Computed values

r²SCAN run on K4NaPu3O12 (space group Im-3m) finished: E_above_hull = 0.0 meV/atom, cohesive energy = 4.91 eV atom⁻¹, volumetric mass density = 5.91 g/cc, heat of formation with spin-orbit effects included = -2.575 eV atom⁻¹